According to AK13, NiPbF6 in R-3 (remark: other calculations of this phase find no net moment) has a total magnetic moment per formula unit of 2.0 μB.
At the DFT-r2SCAN level, MnV2RuO6 in R3 (remark: another spin order may be lower) shows a total magnetic moment per formula unit of 7.0 μB.
At the r²SCAN+rVV10 level, C16H38Cl2CuN6O8 in P-1 shows a total magnetic moment per formula unit of 1.00 μB.
At the DFT-r2SCAN level, rhombohedral HfSrP₂ in R3̄m, rhombohedral shows a total magnetic moment per formula unit of 0.00 μB.
At the DFT-HSE06 level, hexagonal nickel carbodiimide in P6̄m2, hexagonal shows a total magnetic moment per formula unit of 0.00 μB.
At the r²SCAN+D4 level, monoclinic C₃H₃PN₂ in Cm, monoclinic shows a total magnetic moment per formula unit of 0.00 μB.
At the DFT-r2SCAN level, tetragonal Al₄GaTi₅ in P4/mmm, tetragonal shows a total magnetic moment per formula unit of 0.00 μB.
According to r²SCAN+U, monoclinic AlFeLa₂O₆ in P2₁/c, monoclinic has a total magnetic moment per formula unit of 0.00 μB.
At the DFT-HSE06 level, Ga4SnSb2Se in I-42m shows a total magnetic moment per formula unit of 0.00 μB.
According to r²SCAN+rVV10, rhombohedral Be₂PtK in R3̄m, rhombohedral has a total magnetic moment per formula unit of 0.00 μB.
According to DFT-r2SCAN, orthorhombic FeMnB in Ima2, orthorhombic has a total magnetic moment per formula unit of 4.8 μB.
According to RPBE, orthorhombic iron orthosilicate in Pnma, orthorhombic (remark: in its own antiferromagnetic order) has a total magnetic moment per formula unit of 0.00 μB.
At the r²SCAN+U level, triclinic AlCoCa₂O₅ in P1, triclinic shows a total magnetic moment per formula unit of 0.00 μB.
At the vdW-DF level, tetragonal NbVO₄ in P4̄2₁m, tetragonal (remark: other calculations of this phase find no net moment) shows a total magnetic moment per formula unit of 2.00 μB.
According to DFT-r2SCAN, trigonal Fe₁₃Y₈Ba₂ in P3̄m1, trigonal has a total magnetic moment per formula unit of 23.91 μB.
At the DFT-r2SCAN level, monoclinic CuRu in P2/m, monoclinic shows a total magnetic moment per formula unit of 0.00 μB.
At the DFT-r2SCAN level, trigonal AgPd₃Li₂ in P3̄m1, trigonal shows a total magnetic moment per formula unit of 0.00 μB.
At the r²SCAN+rVV10 level, tetragonal InHgCuTe₃ in I4̄2d, tetragonal shows a total magnetic moment per formula unit of 0.00 μB.
At the DFT-PBEsol level, tetragonal NbTiO₄ in I4̄m2, tetragonal shows a total magnetic moment per formula unit of 0.57 μB.
According to DFT-r2SCAN, Ba2Ni17 in R-3m has a total magnetic moment per formula unit of 10.17 μB.
According to DFT-HSE06, paramontroseite vanadium dioxide has a total magnetic moment per formula unit of 1.00 μB.
At the r²SCAN+rVV10 level, trigonal FeBi₂Te₅ in P3̄m1, trigonal shows a total magnetic moment per formula unit of 0.00 μB.
At the WC level, hexagonal chromium(II) selenide in P6₃/mmc, hexagonal (remark: not the ground state) shows a total magnetic moment per formula unit of 3.26 μB.
At the DFT-HSE06 level, trigonal Rh₂LaO₆ in P3̄1m, trigonal (remark: other calculations of this phase find no net moment) shows a total magnetic moment per formula unit of 3.00 μB.